First-principles data

r²SCAN+rVV10 gives rubidium yttrium oxide (Rb3YO3) in No. 12 a unit cell volume of 651.6 Å³ and a number of formula units Z of 4. SevenNet-l3i5+D3(BJ) (machine-learned potential) predicts that O8SiSnZn4 in No. 156 has a unit cell volume (14 atoms) of 163.3 Å³. vdW-DF2 predicts that Sr2ZnAl in R3m has a unit cell volume (hexagonal axes, Z = 3) of 442.8 Å³ and a volume per atom of 36.90 Å³. r²SCAN+rVV10 gives Ge4SSe3 in No. 31 a unit cell volume of 356.6 Å³ and a number of formula units Z of 2. vdW-DF-cx predicts that magnesium indium chloride (MgInCl3) in No. 221 has a unit cell volume of 123.5 Å³, a number of formula units Z of 1 and a volume per atom of 24.70 Å³. PET-OMAD-S (machine-learned potential) predicts that Ag2CdGeSSe3 in P1 has a unit cell volume of 396.0 Å³, a number of atoms in the cell of 16 and a volume per atom of 24.75 Å³. HSE06 hybrid DFT predicts that w-BN in P63mc has a unit cell volume of 23.32 Å³ and a number of formula units Z of 2. DFT-LDA gives In2GeSiO7 in Cm a unit cell volume of 265.7 Å³ and a number of atoms in the cell of 22. PBE0 gives PdPb2 intermetallic in No. 140 a unit cell volume of 281.6 Å³, a number of atoms in the cell of 12 and a volume per atom of 23.47 Å³. r2SCAN meta-GGA gives lanthanum titanium nitride (La2TiN3) in No. 15 a unit cell volume of 770.9 Å³ and a number of atoms in the cell of 48. r2SCAN meta-GGA gives Y3CoAu intermetallic in No. 12 a unit cell volume of 484.2 Å³, a number of atoms in the cell of 20 and a volume per atom of 24.21 Å³. r2SCAN meta-GGA predicts that yttrium bismuth selenide (YBiSe) in No. 129 has a unit cell volume (6 atoms) of 162.5 Å³ and a volume per atom of 27.08 Å³. r2SCAN meta-GGA predicts that CaPd14Bi intermetallic in No. 123 has a unit cell volume (Z = 1) of 255.0 Å³. DFT (PBE) gives rock-salt LaP in No. 225 a unit cell volume of 221.9 Å³ and a number of atoms in the cell of 8. r²SCAN+rVV10 gives mercury cadmium fluoride (HgCd2F6) in No. 164 a unit cell volume (9 atoms) of 119.3 Å³ and a volume per atom of 13.26 Å³. PET-OMat-S (machine-learned potential) gives GeInSb3SnTe8 in No. 6 a unit cell volume of 443.6 Å³ and a number of atoms in the cell of 14. DFT (PBEsol) predicts that fcc Ag has a unit cell volume (4 atoms) of 66.47 Å³. r2SCAN meta-GGA gives CuSbTe2 in No. 166 a unit cell volume (hexagonal axes) of 692.2 Å³ and a number of formula units Z of 6. r2SCAN meta-GGA gives ReMnIr2 intermetallic in No. 25 a unit cell volume of 55.88 Å³ and a number of formula units Z of 1. MACE-MPA-0 (machine-learned potential) gives PtNiCu6 intermetallic in No. 123 a unit cell volume of 98.94 Å³, a number of atoms in the cell of 8 and a volume per atom of 12.37 Å³. SevenNet-l3i5 (machine-learned potential) predicts that cesium bismuth fluoride (CsBiF4) in No. 166 has a unit cell volume (hexagonal axes, 18 atoms) of 366.4 Å³ and a volume per atom of 20.36 Å³. r2SCAN meta-GGA gives Ca4N2Se in No. 63 a unit cell volume (28 atoms) of 555.8 Å³. r²SCAN+rVV10 predicts that BrISn in No. 62 has a unit cell volume of 402.2 Å³ and a number of formula units Z of 4. DFT-LDA gives Pb3S2Se in P-3m1 a unit cell volume of 154.0 Å³ and a number of formula units Z of 1.